DFT results

r2SCAN+rVV10 shifted to the HSE06 gap predicts that C₁₀H₁₈O₄Pb (space group P1̄, no. 2) has a refractive index at long wavelengths of 1.66, an electronic permittivity of 2.75, a refractive index at 589 nm of 1.68, a birefringence at long wavelengths of 0.038, a birefringence at 589 nm of 0.040 and a Abbe number of 46.
r2SCAN+rVV10 shifted to the HSE06 gap predicts that C₁₇H₁₆ClCuN₃O₂ (space group P2₁, no. 4) has a refractive index at long wavelengths of 1.74, an electronic permittivity of 3.04, a refractive index at 589 nm of 1.78, a birefringence at long wavelengths of 0.259, a birefringence at 589 nm of 0.291 and a Abbe number of 23.
r2SCAN shifted to the HSE06 gap predicts that Na₃Mg₂OsO₆ (space group C2/m, no. 12) has a refractive index at long wavelengths of 1.94, an electronic permittivity of 3.75, a refractive index at 589 nm of 2.01, a birefringence at long wavelengths of 0.116, a birefringence at 589 nm of 0.160 and a Abbe number of 13.
r2SCAN+rVV10 shifted to the HSE06 gap predicts that C₁₀H₁₈AuClCuN₄O₄ (space group C222₁, no. 20) has a refractive index at long wavelengths of 1.63, an electronic permittivity of 2.65, a refractive index at 589 nm of 1.65, a birefringence at long wavelengths of 0.112, a birefringence at 589 nm of 0.122 and a Abbe number of 50.
r2SCAN+U shifted to the HSE06 gap gives trinickel tellurate (space group P2₁/c, no. 14) a refractive index at long wavelengths of 2.06, an electronic permittivity of 4.26, a refractive index at 589 nm of 2.12, a birefringence at long wavelengths of 0.028, a birefringence at 589 nm of 0.030 and a Abbe number of 28.
r2SCAN+rVV10 shifted to the HSE06 gap predicts that C₁₂H₈O₄ (space group C2/c, no. 15) has a refractive index at long wavelengths of 1.93, an electronic permittivity of 3.73, a refractive index at 589 nm of 2.04, a birefringence at long wavelengths of 0.689, a birefringence at 589 nm of 0.852 and a Abbe number of 9.6.
r2SCAN+rVV10 shifted to the HSE06 gap gives Cs₃MoS₃ (space group C2/m, no. 12) a refractive index at long wavelengths of 2.18, an electronic permittivity of 4.75, a refractive index at 589 nm of 2.03, a birefringence at long wavelengths of 0.168, a birefringence at 589 nm of 0.337 and an onset of direct absorption at 1 per μm of 1.93 eV.
r2SCAN shifted to the HSE06 gap gives AgSb2O6 (space group C2/m) a refractive index at long wavelengths of 2.42, an electronic permittivity of 5.87, a refractive index at 589 nm of 4.53, a birefringence at long wavelengths of 0.581, a birefringence at 589 nm of 3.773 and an onset of direct absorption at 1 per μm of 1.90 eV.
r2SCAN+rVV10 shifted to the HSE06 gap gives Cd₃PCl₃ (space group Pnma, no. 62) a refractive index at long wavelengths of 2.13, an electronic permittivity of 4.52, a refractive index at 589 nm of 2.23, a birefringence at long wavelengths of 0.059, a birefringence at 589 nm of 0.064 and a Abbe number of 15.
r2SCAN+rVV10 shifted to the HSE06 gap predicts that C16H11AgN4O3 (space group P-1) has a refractive index at long wavelengths of 1.96, an electronic permittivity of 3.84, a refractive index at 589 nm of 2.11, a birefringence at long wavelengths of 0.876, a birefringence at 589 nm of 1.117 and an onset of direct absorption at 1 per μm of 2.42 eV.
r2SCAN shifted to the HSE06 gap gives CsKPaF6 (space group P-31c) a refractive index at long wavelengths of 1.40, an electronic permittivity of 1.97, a refractive index at 589 nm of 1.41, a birefringence at long wavelengths of 0.014, a birefringence at 589 nm of 0.014 and a Abbe number of 62.
r2SCAN+rVV10 shifted to the HSE06 gap predicts that K2PbI4 (space group Cmmm) has a refractive index at long wavelengths of 1.96, an electronic permittivity of 3.83, a refractive index at 589 nm of 2.05, a birefringence at long wavelengths of 0.051, a birefringence at 589 nm of 0.068 and a Abbe number of 14.
r2SCAN+rVV10 shifted to the HSE06 gap gives C₂₀H₂₅NO₄ (space group P1, no. 1) a refractive index at long wavelengths of 1.68, an electronic permittivity of 2.81, a refractive index at 589 nm of 1.72, a birefringence at long wavelengths of 0.258, a birefringence at 589 nm of 0.311 and a Abbe number of 22.
r2SCAN+rVV10 shifted to the HSE06 gap predicts that CsBiSnCl6 (space group P312) has a refractive index at long wavelengths of 1.86, an electronic permittivity of 3.46, a refractive index at 589 nm of 1.92, a birefringence at long wavelengths of 0.016, a birefringence at 589 nm of 0.019 and a Abbe number of 19.
r2SCAN shifted to the HSE06 gap predicts that Sr2GdRuO6 (space group P21/c) has a refractive index at long wavelengths of 2.23, an electronic permittivity of 4.99, a refractive index at 589 nm of 2.38, a birefringence at long wavelengths of 0.012, a birefringence at 589 nm of 0.026 and an onset of direct absorption at 1 per μm of 2.93 eV.
r2SCAN shifted to the HSE06 gap predicts that Fe₂VSe₄ (space group Cm, no. 8) has a refractive index at long wavelengths of 4.58, an electronic permittivity of 20.9, a refractive index at 589 nm of 3.42, a birefringence at long wavelengths of 0.718, a birefringence at 589 nm of 0.433 and an onset of direct absorption at 1 per μm of 0.78 eV.
r2SCAN shifted to the HSE06 gap gives KPb₂F₅ (space group Cmcm, no. 63) a refractive index at long wavelengths of 1.58, an electronic permittivity of 2.51, a refractive index at 589 nm of 1.61, a birefringence at long wavelengths of 0.004, a birefringence at 589 nm of 0.009 and a Abbe number of 31.
r2SCAN+rVV10 shifted to the HSE06 gap gives C₁₃H₁₁ClO₃ (space group P2₁, no. 4) a refractive index at long wavelengths of 1.84, an electronic permittivity of 3.40, a refractive index at 589 nm of 1.95, a birefringence at long wavelengths of 0.117, a birefringence at 589 nm of 0.214 and a Abbe number of 8.0.
r2SCAN+rVV10 shifted to the HSE06 gap gives KAgYCl₆ (space group C2, no. 5) a refractive index at long wavelengths of 1.82, an electronic permittivity of 3.33, a refractive index at 589 nm of 1.90, a birefringence at long wavelengths of 0.234, a birefringence at 589 nm of 0.494 and an onset of direct absorption at 1 per μm of 1.73 eV.
r2SCAN shifted to the HSE06 gap gives Na₅H₇S₄O₁₈ (space group P1̄, no. 2) a refractive index at long wavelengths of 1.52, an electronic permittivity of 2.30, a refractive index at 589 nm of 1.53, a birefringence at long wavelengths of 0.032, a birefringence at 589 nm of 0.032 and a Abbe number of 86.
r2SCAN+rVV10 shifted to the HSE06 gap predicts that BaCa₂SbP (space group P4mm, no. 99) has a refractive index at long wavelengths of 2.56, an electronic permittivity of 6.54, a refractive index at 589 nm of 3.04, a birefringence at long wavelengths of 0.020, a birefringence at 589 nm of 0.006 and an onset of direct absorption at 1 per μm of 2.31 eV.
r2SCAN+rVV10 shifted to the HSE06 gap gives LiIn2GaI4 (space group P2/m) a refractive index at long wavelengths of 2.62, an electronic permittivity of 6.89, a refractive index at 589 nm of 3.00, a birefringence at long wavelengths of 0.093, a birefringence at 589 nm of 0.190 and an onset of direct absorption at 1 per μm of 1.69 eV.
r2SCAN shifted to the HSE06 gap gives Ra(OH)Br (space group Pnma, no. 62) a refractive index at long wavelengths of 1.75, an electronic permittivity of 3.07, a refractive index at 589 nm of 1.78, a birefringence at long wavelengths of 0.029, a birefringence at 589 nm of 0.033 and a Abbe number of 41.
r2SCAN+rVV10 shifted to the HSE06 gap gives SeI₃ (space group C2/m, no. 12) a refractive index at long wavelengths of 3.02, an electronic permittivity of 9.12, a refractive index at 589 nm of 4.41, a birefringence at long wavelengths of 1.620, a birefringence at 589 nm of 3.463 and an onset of direct absorption at 1 per μm of 2.14 eV.